We ran HSE06 on the (131) surface of YSc2In3Se6 (space group C2/m) (ending in 2 Se over YSc2In3Se2, from the bulk band edges) and found that its surface IP is 3.61 eV.